{"compound": "Sn2HgMgP4", "space_group": "I-4", "method": "r2SCAN and r2SCAN+rVV10", "remark": "signs depend on the cell's orientation", "EO coefficient r63 [pm/V]": -3.83, "EO coefficient r41 [pm/V]": -3.66, "EO coefficient r51 [pm/V]": -0.02, "EO coefficient r13 [pm/V]": 0.01}
{"compound": "Ga6InMg2", "space_group": "Immm", "method": "r2SCAN meta-GGA", "average atomic basin volume of magnesium from Bader analysis [Å^3]": 6.6, "average atomic basin volume of indium from Bader analysis [Å^3]": 24.8, "average atomic basin volume of gallium from Bader analysis [Å^3]": 23.5}
{"compound": "germanium diselenide (GeSe2)", "space_group": "Fdd2", "system": "Sb_Ge, Wyckoff position 16b at (0.12, 0.14, -0.02), most favourable chemical potential limit for the defect", "method": "r2SCAN+rVV10 with HSE06 band edges", "formation energy with the Fermi level at midgap [eV]": 1.08}
{"compound": "Ca3Mo2Si3O12", "space_group": "Ia-3d", "method": "r2SCAN+U", "rms vibrational amplitude of calcium along a single axis at T = 0 K [Å]": 0.047, "rms vibrational amplitude of molybdenum along a single axis at T = 0 K [Å]": 0.031, "rms vibrational amplitude of silicon along a single axis at T = 0 K [Å]": 0.039, "rms vibrational amplitude of oxygen along a single axis at T = 0 K [Å]": 0.053}